Computed values

Within r²SCAN+rVV10, KAc₂Cl₇ [R3̄m, No. 166] is found to have an electron DOS effective mass of 3.1 m_0, a CB effective density of states at 300 K of 1.4e+20 cm^-3, a splitting between the lowest and second-lowest conduction bands of 0.32 eV, a hole effective mass of 9.5 m_0, a hole DOS effective mass of 16 m_0 and a Nv at 300 K of 1.6e+21 cm^-3.
Cs₃LaPu₂Se₆ [C2/m, No. 12] was studied in r²SCAN+rVV10, where its electron DOS effective mass equals 18 m_0, its CB effective density of states at 300 K equals 2e+21 cm^-3, its separation between the lowest conduction band and the next one of the same spin equals 0.00 eV, its hole DOS effective mass equals 19 m_0, its Nv at 300 K equals 2e+21 cm^-3 and its valence-band separation Ev1 − Ev2 within the VBM spin channel equals 0.00 eV.
Within r²SCAN+rVV10, Pb2SICl [P3m1] is found to have an electron DOS effective mass of 0.39 m_0, a CB effective density of states at 300 K of 6.2e+18 cm^-3, a splitting between the lowest and second-lowest conduction bands of 0.40 eV, a hole effective mass of 1.2 m_0, a hole DOS effective mass of 1.8 m_0 and a Nv at 300 K of 6e+19 cm^-3.
Within r²SCAN+rVV10, K₂Sn₂S₃ [I2₁3, No. 199] is found to have an electron DOS effective mass of 2.0 m_0, a CB effective density of states at 300 K of 7.3e+19 cm^-3, a splitting between the lowest and second-lowest conduction bands of 0.00 eV, a hole effective mass of 0.47 m_0, a hole DOS effective mass of 0.42 m_0 and a Nv at 300 K of 6.9e+18 cm^-3.
Within r²SCAN, gallogermanate iodide sodalite (Na₄Ga₃Ge₃O₁₂I) is found to have an electron DOS effective mass of 0.42 m_0, a CB effective density of states at 300 K of 6.9e+18 cm^-3, a splitting between the lowest and second-lowest conduction bands of 1.70 eV, a hole DOS effective mass of 39 m_0, a Nv at 300 K of 6.1e+21 cm^-3 and an energy spacing of the two uppermost valence bands of 0.00 eV.
Within r²SCAN, RbV3O6(SeO3)2 [P63] is found to have an electron DOS effective mass of 15 m_0, a CB effective density of states at 300 K of 1.5e+21 cm^-3, a splitting between the lowest and second-lowest conduction bands of 0.00 eV, a hole effective mass of 4.8 m_0, a hole DOS effective mass of 14 m_0 and a Nv at 300 K of 1.3e+21 cm^-3.
TlV₃O₈ [P2₁/m, No. 11] was studied in r²SCAN, where its electron DOS effective mass equals 3.6 m_0, its CB effective density of states at 300 K equals 1.7e+20 cm^-3, its splitting between the lowest and second-lowest conduction bands equals 0.36 eV, its hole effective mass equals 1.9 m_0, its hole DOS effective mass equals 2.2 m_0 and its Nv at 300 K equals 8e+19 cm^-3.
Rb₃AcBi₂S₆ [C2/m, No. 12] was studied in r²SCAN+rVV10, where its electron DOS effective mass equals 1.1 m_0, its CB effective density of states at 300 K equals 3.1e+19 cm^-3, its splitting between the lowest and second-lowest conduction bands equals 0.76 eV, its hole effective mass equals 2.5 m_0, its hole DOS effective mass equals 4.9 m_0 and its Nv at 300 K equals 2.7e+20 cm^-3.
Within r²SCAN+rVV10, LiIn₂PuBr₆ [R3̄, No. 148] is found to have an electron DOS effective mass of 8.1 m_0, a CB effective density of states at 300 K of 5.8e+20 cm^-3, a separation between the lowest conduction band and the next one of the same spin of 0.00 eV, an energy offset to the CBM of the other spin channel of 1.51 eV, a hole DOS effective mass of 19 m_0 and a Nv at 300 K of 2.1e+21 cm^-3.
Within r²SCAN, Ba₃LaZnWReO₁₂ [R3m, No. 160] is found to have an electron DOS effective mass of 7.2 m_0, a CB effective density of states at 300 K of 4.8e+20 cm^-3, a splitting between the lowest and second-lowest conduction bands of 0.25 eV, a hole effective mass of 4.8 m_0, a hole DOS effective mass of 14 m_0 and a Nv at 300 K of 1.3e+21 cm^-3.
Ba₂ZnBi₂ [Ibam, No. 72] was studied in r²SCAN+rVV10, where its electron DOS effective mass equals 0.89 m_0, its CB effective density of states at 300 K equals 2.1e+19 cm^-3, its splitting between the lowest and second-lowest conduction bands equals 0.23 eV, its hole effective mass equals 0.49 m_0, its hole DOS effective mass equals 0.83 m_0 and its Nv at 300 K equals 1.9e+19 cm^-3.
Within r²SCAN+rVV10, Cs2ZrI4Br2 [C2/m] is found to have an electron DOS effective mass of 4.0 m_0, a CB effective density of states at 300 K of 2e+20 cm^-3, a splitting between the lowest and second-lowest conduction bands of 0.15 eV, a hole effective mass of 1.9 m_0, a hole DOS effective mass of 6.0 m_0 and a Nv at 300 K of 3.7e+20 cm^-3.
Within r²SCAN, Y₂CrO₆ [I4̄2m, No. 121] is found to have an electron DOS effective mass of 2.0 m_0, a CB effective density of states at 300 K of 7.1e+19 cm^-3, a splitting between the lowest and second-lowest conduction bands of 0.00 eV, a hole effective mass of 3.3 m_0, a hole DOS effective mass of 5.5 m_0 and a Nv at 300 K of 3.3e+20 cm^-3.
Within r²SCAN+rVV10, Rb₃Hg₂Br₇ [Cmmm, No. 65] is found to have an electron DOS effective mass of 0.28 m_0, a CB effective density of states at 300 K of 3.7e+18 cm^-3, a splitting between the lowest and second-lowest conduction bands of 1.74 eV, a hole effective mass of 1.0 m_0, a hole DOS effective mass of 2.9 m_0 and a Nv at 300 K of 1.3e+20 cm^-3.
Within r²SCAN+U, GaVO₃ [Pnma, No. 62] is found to have an electron DOS effective mass of 1.5 m_0, a CB effective density of states at 300 K of 4.5e+19 cm^-3, a separation between the lowest conduction band and the next one of the same spin of 0.17 eV, an energy offset to the CBM of the other spin channel of 0.78 eV, a hole effective mass of 4.4 m_0 and a hole DOS effective mass of 4.3 m_0.
Within r²SCAN+rVV10, Cs₂PaOI₅ [I4mm, No. 107] is found to have an electron DOS effective mass of 26 m_0, a CB effective density of states at 300 K of 3.2e+21 cm^-3, a splitting between the lowest and second-lowest conduction bands of 0.07 eV, a hole effective mass of 1.1 m_0, a hole DOS effective mass of 3.1 m_0 and a Nv at 300 K of 1.4e+20 cm^-3.
NaGaSi3O8 [P-1] was studied in r²SCAN, where its electron DOS effective mass equals 0.50 m_0, its CB effective density of states at 300 K equals 8.9e+18 cm^-3, its splitting between the lowest and second-lowest conduction bands equals 2.45 eV, its hole effective mass equals 7.4 m_0, its hole DOS effective mass equals 11 m_0 and its Nv at 300 K equals 9.7e+20 cm^-3.
K₂YBiTe₄ [P2/m, No. 10] was studied in r²SCAN+rVV10, where its electron DOS effective mass equals 0.48 m_0, its CB effective density of states at 300 K equals 8.4e+18 cm^-3, its splitting between the lowest and second-lowest conduction bands equals 0.40 eV, its hole effective mass equals 0.92 m_0, its hole DOS effective mass equals 1.8 m_0 and its Nv at 300 K equals 6.2e+19 cm^-3.
C₁₄H₁₂O₃ [P1̄, No. 2] was studied in r²SCAN+rVV10, where its electron DOS effective mass equals 4.1 m_0, its CB effective density of states at 300 K equals 2.1e+20 cm^-3, its splitting between the lowest and second-lowest conduction bands equals 0.20 eV, its hole effective mass equals 10 m_0, its hole DOS effective mass equals 6.8 m_0 and its Nv at 300 K equals 4.4e+20 cm^-3.
RbAgS [P6₃/mmc, No. 194] was studied in r²SCAN+rVV10, where its electron DOS effective mass equals 0.17 m_0, its CB effective density of states at 300 K equals 1.8e+18 cm^-3, its splitting between the lowest and second-lowest conduction bands equals 1.09 eV, its hole effective mass equals 0.48 m_0, its hole DOS effective mass equals 1.4 m_0 and its Nv at 300 K equals 4e+19 cm^-3.
Rb3HPo [Pm-3m] was studied in r²SCAN+rVV10, where its electron DOS effective mass equals 0.31 m_0, its CB effective density of states at 300 K equals 4.4e+18 cm^-3, its splitting between the lowest and second-lowest conduction bands equals 0.56 eV, its hole effective mass equals 1.2 m_0, its hole DOS effective mass equals 2.8 m_0 and its Nv at 300 K equals 1.2e+20 cm^-3.
RbMgRuCl₆ [P312, No. 149] was studied in r²SCAN+rVV10, where its electron DOS effective mass equals 12 m_0, its CB effective density of states at 300 K equals 1e+21 cm^-3, its separation between the lowest conduction band and the next one of the same spin equals 0.00 eV, its hole effective mass equals 33 m_0, its hole DOS effective mass equals 16 m_0 and its Nv at 300 K equals 1.6e+21 cm^-3.
La₂AgInTe₅ [Cmc2₁, No. 36] was studied in r²SCAN+rVV10, where its electron DOS effective mass equals 0.95 m_0, its CB effective density of states at 300 K equals 2.3e+19 cm^-3, its splitting between the lowest and second-lowest conduction bands equals 0.16 eV, its hole effective mass equals 0.65 m_0, its hole DOS effective mass equals 1.1 m_0 and its Nv at 300 K equals 3e+19 cm^-3.
RbNiInBr₆ [P312, No. 149] was studied in r²SCAN+U+rVV10, where its electron DOS effective mass equals 12 m_0, its CB effective density of states at 300 K equals 1e+21 cm^-3, its separation between the lowest conduction band and the next one of the same spin equals 0.00 eV, its energy offset to the CBM of the other spin channel equals 0.31 eV, its hole effective mass equals 3.7 m_0 and its hole DOS effective mass equals 7.8 m_0.
Within r²SCAN, NaEuAlH6 [F-43m] is found to have an electron DOS effective mass of 0.67 m_0, a CB effective density of states at 300 K of 1.4e+19 cm^-3, a separation between the lowest conduction band and the next one of the same spin of 1.46 eV, an energy offset to the CBM of the other spin channel of 0.47 eV, a hole effective mass of 2.1 m_0 and a hole DOS effective mass of 2.1 m_0.
PaMoO₅ [C2/c, No. 15] was studied in r²SCAN, where its electron DOS effective mass equals 7.3 m_0, its CB effective density of states at 300 K equals 4.9e+20 cm^-3, its separation between the lowest conduction band and the next one of the same spin equals 0.00 eV, its hole effective mass equals 2.2 m_0, its hole DOS effective mass equals 4.9 m_0 and its Nv at 300 K equals 2.8e+20 cm^-3.
Within r²SCAN+U, MnSn(BO3)2 [R-3] is found to have an electron DOS effective mass of 0.63 m_0, a CB effective density of states at 300 K of 1.3e+19 cm^-3, a separation between the lowest conduction band and the next one of the same spin of 1.37 eV, a hole effective mass of 6.4 m_0, a hole DOS effective mass of 6.8 m_0 and a Nv at 300 K of 4.4e+20 cm^-3.
Within r²SCAN+rVV10, Na₃Sc₃USe₈ [R3̄m, No. 166] is found to have an electron DOS effective mass of 7.3 m_0, a CB effective density of states at 300 K of 4.9e+20 cm^-3, a separation between the lowest conduction band and the next one of the same spin of 0.13 eV, a hole effective mass of 5.7 m_0, a hole DOS effective mass of 5.9 m_0 and a Nv at 300 K of 3.6e+20 cm^-3.
CaCoPoO₅ [C2/c, No. 15] was studied in r²SCAN+U, where its electron DOS effective mass equals 0.49 m_0, its CB effective density of states at 300 K equals 8.6e+18 cm^-3, its separation between the lowest conduction band and the next one of the same spin equals 1.13 eV, its hole effective mass equals 24 m_0, its hole DOS effective mass equals 21 m_0 and its Nv at 300 K equals 2.3e+21 cm^-3.
Within r²SCAN+U, NaMgCrCl₆ [P3̄1c, No. 163] is found to have an electron DOS effective mass of 15 m_0, a CB effective density of states at 300 K of 1.5e+21 cm^-3, a separation between the lowest conduction band and the next one of the same spin of 0.00 eV, an energy offset to the CBM of the other spin channel of 1.29 eV, a hole effective mass of 5.9 m_0 and a hole DOS effective mass of 7.7 m_0.
Within r²SCAN+U, Ba₂FeScO₆ [Fm3̄m, No. 225] is found to have an electron DOS effective mass of 17 m_0, a CB effective density of states at 300 K of 1.7e+21 cm^-3, a separation between the lowest conduction band and the next one of the same spin of 0.00 eV, a hole effective mass of 2.3 m_0, a hole DOS effective mass of 6.7 m_0 and a Nv at 300 K of 4.3e+20 cm^-3.
orthorhombic-I ZrO₂ [Pbca, No. 61] was studied in r²SCAN, where its electron DOS effective mass equals 2.1 m_0, its CB effective density of states at 300 K equals 7.9e+19 cm^-3, its splitting between the lowest and second-lowest conduction bands equals 0.31 eV, its hole effective mass equals 2.8 m_0, its hole DOS effective mass equals 4.0 m_0 and its Nv at 300 K equals 2e+20 cm^-3.